* α′-CoFe: r²SCAN+rVV10 magnetic moment 4.80 μB/formula unit